DFT results

When LiInCu4 (space group F-43m) is calculated with BEEF-vdW, the unit-cell volume is 356.8 Å³, the number of atoms in the cell is 24 and the volume per atom is 14.87 Å³.

We ran PET-MAD-S 1.6+D3(BJ) (machine-learned potential) on TaSbO$_5$ (space group Pm) and found that its unit-cell volume (7 atoms) is 95.48 Å³.

We ran GFN1-xTB (tight binding) on Al$_4$PAs$_2$Sb (space group P-42m) and found that its unit-cell volume is 179.0 Å³ and its number of formula units Z is 1.

When Co5Pt2 (space group C2/m) is calculated with EAM (force field), the unit-cell volume is 168.1 Å³, the number of atoms in the cell is 14 and the volume per atom is 12.00 Å³.

We ran r2SCAN+rVV10 on PbO2 (space group P-3m1) and found that its unit-cell volume is 42.93 Å³, its number of formula units Z is 1 and its volume per atom is 14.31 Å³.

We ran r2SCAN+rVV10 on Al$_2$S$_3$ (space group Cmc2$_1$) and found that its unit-cell volume is 433.8 Å³, its number of formula units Z is 4 and its volume per atom is 21.69 Å³.

When BaSrHf₂O₆ (space group P4/mmm) is calculated with PET-OMat-S (machine-learned potential), the unit-cell volume (10 atoms) is 144.9 Å³.

When USbS (space group I4/mmm) is calculated with r2SCAN+rVV10, the unit-cell volume is 293.2 Å³, the number of atoms in the cell is 12 and the volume per atom is 24.43 Å³.